When TaSn2 (Fddd) is calculated with DFT (r2SCAN), the density is 10.37 g/cm³, the energy above competing phases is 49 meV/atom, the cohesive energy is 4.76 eV/atom and the states at Fermi level is 0.52 per eV per atom.